First-principles data

monoclinic RbNaPuS₃ (space group P2₁/m) | r²SCAN+rVV10 | conduction-band effective mass along b 7.3 m_0 | electron effective mass me* at 17° from the (001) normal 14 m_0
orthorhombic PdFeCo₆ (space group Cmmm) | DFT (PBEsol) | average DOS within approximately ±0.2 eV of the Fermi level 1.037 states/eV per atom | near-EF spin polarization -69.37 % | shear modulus (VRH average) 98.52 GPa | polycrystalline Young's modulus (Hill) 258.2 GPa | maximum spin magnetic moment on a single atom 2.678 Bohr magnetons | ν_VRH 0.310
rhombohedral NbSi₇C₃Ge₅ (space group R3m) | HSE06 hybrid DFT | theoretical band gap Eg 0.00 eV
monoclinic Sr₂LuWO₆ (space group C2/m), +2.25% [100]/[010] shear strain | optB88-vdW | theoretical band gap Eg 0.00 eV
tetragonal La₄PdZn (space group P4/mcc) | r2SCAN meta-GGA | La–Pd nearest-neighbor distance 3.16 Å | La–Zn nearest-neighbor distance 3.23 Å
cubic ThPtSn (space group F4̄3m) | r2SCAN meta-GGA | VB1–VB2 splitting 0.00 eV
tetragonal Na₂CdSnS₄ (space group I4̄) | r²SCAN+rVV10 | number of electrons in occupied 4d states per Cd atom 10 | centre of gravity of the occupied Cd 4d states with respect to the top of the valence band -7.28 eV | number of electrons in occupied 5s states per Sn atom 1.1 | centre of gravity of the occupied Sn 5s states with respect to the top of the valence band -7.97 eV | number of electrons in occupied 5p states per Sn atom 2.0 | number of electrons in occupied 3p states per S atom 5.0
monoclinic Ga₂Te₃ (gallium sesquitelluride) (space group Cc), native tellurium interstitial, in the growth limit that most favours this defect | r²SCAN+rVV10 with HSE06 band edges (remark: further charges may be stable) | formation energy for EF in the middle of the band gap 1.68 eV
monoclinic CsAc₂(IO₆)(O₂) (space group P2/m) | r2SCAN meta-GGA | conduction-band effective mass along b 0.49 m_0 | electron mass in a direction 17° away from the perpendicular to the b–c plane 0.82 m_0 | conduction-band effective mass at 17° from the c axis 2.5 m_0
rhombohedral AlB₄NSb₄ (space group R3m), at p = 5 GPa | HSE06 hybrid DFT | average DOS within approximately ±0.2 eV of the Fermi level 0.139 states/eV per atom
monoclinic Na₂TiCrS₄ (space group P2/m), lattice parameters set to Na₂TiCrSe₄ values | HSE06 hybrid DFT | theoretical band gap Eg 1.25 eV
tetragonal MoRh₆Zn (space group P4/mmm) | r2SCAN meta-GGA | Mo-4d N(EF) per eV per Mo atom 0.69 | Rh-4d N(EF) per eV per Rh atom 0.87 | Zn-3d N(EF) per eV per Zn atom 0.041